Calculated properties

Q: What does r²SCAN give for Ta4ZnGaC2 (P-6m2)?
A: The N(E) within ~0.2 eV of E_F is 0.338 states/eV per atom.